Calculated properties

L12 VPd₃ / MEAM (force field) / unit-cell volume 57.93 Å³ / number of formula units Z 1 / volume per atom 14.48 Å³